Calculated properties

Calculations on ordered PbSe0.5S0.5 in P4/mmm (SL with (m, n) = (1, 1)) with HISS yield a cell volume per atom of 28 Å^3/atom.
Calculations on PdMnY2O6 in P21/c (calculated at 300 K) with r2SCAN+U yield a lattice thermal conductivity (k_L) of 4.7 W/m·K, a κ_lat without phonon-isotope scattering of 4.7 W/m·K, a phonon thermal conductivity κ_ph in grains of size 100 nm of 3.3 W/m·K, a thermal diffusivity due to phonons of 1.6 mm²/s, a constant-volume heat capacity of 2.87 MJ/(m³ K) and a heat-capacity-weighted anharmonic phonon linewidth as a percentage of frequency of 2.2.
With PET-OMAD-S (machine-learned potential), we obtain for AlTiSi in P-62m a formation energy of -0.5 eV per atom.
With r2SCAN, we obtain for YMg12 in I4/mmm a calculated E_gap of 0.0 eV.
Calculations on ZnCs3F6 in C2/m with r2SCAN yield a formation energy of -2.6 eV per atom.
With r2SCAN+rVV10, we obtain for Fd-3m Ca2Ta2O7(100) on Fd-3m C(100) a shortest film–substrate distance of 1.24 Å.
Calculations on YbRb2I4 in I4/mmm with r2SCAN+rVV10 shifted to the HSE06 gap yield a photon energy at which the direct absorption coefficient reaches 1 μm⁻¹ of 3.15 eV, a calculated E_onset − E_g of 0.03 eV, a photon energy at which the direct absorption coefficient reaches 10 μm⁻¹ of 4.00 eV, an optical absorption coefficient for vertical transitions at a wavelength of 589 nm of 0.00 per μm and a theoretical maximum power conversion efficiency of a 0.5 μm thick solar cell from direct absorption of 3.0 %.
Calculations on the (100) surface of InIr2U2 in P4/mbm (thickness t = 3.8 Å) with PBEsol+SOC yield an E_vac − E_F of 3.3 eV.
With HSE06, we obtain for NdFeO3 (neodymium orthoferrite) in Pnma (remark: 4f levels left out) a calculated E_g^dir of 3.63 eV and a calculated electronic band gap E_g with SOC included of 3.62 eV. Experiment gives it an optical gap of 2.06 eV (orthorhombic).
Calculations on Im-3m Nb(110) on Fm-3m MgO(100), fit 2 with r2SCAN+rVV10 with HSE06 band edges (remark: this method failed a lab check: a barrier's change between two metals on one substrate) yield an n-type SBH of 2.60 eV and a p-type SBH of 4.09 eV.
With r2SCAN, we obtain for Co6Si2B in Imm2 a cell volume per atom of 10 Å^3/atom.
Calculations on tetragonal lead titanium oxide in P4mm with HISS yield a calculated E_gap of 3.6 eV.